At the GFN1-xTB (tight binding) level, CuAu-ordered In0.5Ga0.5P [P-4m2] shows a cell volume (4 atoms) of 96.26 Å³ and a volume per atom of 24.06 Å³.
According to r2SCAN, Hf4ZnGa11 [P4mm] has a cell volume (Z = 1) of 266.1 Å³.
According to PET-OMAD-S (machine-learned potential), W2SO9 [Cmmm] has a cell volume of 314.5 Å³ and a number of atoms in the cell of 24.
According to PBE, In6GaAs7 [R3m] has a cell volume (hexagonal axes) of 1210 Å³ and a number of formula units Z of 3.
At the MACE-MPA-0 (machine-learned potential) level, AgGa [R-3m] shows a cell volume (hexagonal axes) of 106.0 Å³ and a number of formula units Z of 3.
At the GFN1-xTB (tight binding) level, ordered InAs0.8Sb0.2 [R3m] shows a cell volume (hexagonal axes, 30 atoms) of 881.5 Å³.
At the PET-OMat-S (machine-learned potential) level, A15 V3Pt [Pm-3n] shows a cell volume of 111.3 Å³ and a number of atoms in the cell of 8.
According to r2SCAN, AgCuHgGeS4 [I-4] has a cell volume (Z = 2) of 343.0 Å³.
According to r2SCAN, Sr2CaTeO6 [I4/m] has a cell volume (20 atoms) of 278.2 Å³.
At the PBEsol level, Mg3Te2S [Cc] shows a cell volume of 702.0 Å³ and a number of atoms in the cell of 24.
According to r²SCAN+rVV10, HgGa2S2 [P-3m1] has a cell volume of 103.9 Å³ and a number of atoms in the cell of 5.
According to r2SCAN, GeClF [Pnma] has a cell volume (Z = 4) of 259.1 Å³ and a volume per atom of 21.59 Å³.
According to r2SCAN, Ba2PbGeO6 [P21] has a cell volume of 366.7 Å³, a number of atoms in the cell of 20 and a volume per atom of 18.34 Å³.
According to r2SCAN, YVO4 [I41/amd] has a cell volume of 319.7 Å³ and a number of formula units Z of 4.
At the SevenNet-l3i5 (machine-learned potential) level, CoAu4Mg3 [I4/mmm] shows a cell volume of 278.0 Å³ and a number of atoms in the cell of 16.
At the PBE level, Ti4Ni3P8 [P-4m2] shows a cell volume (15 atoms) of 205.0 Å³.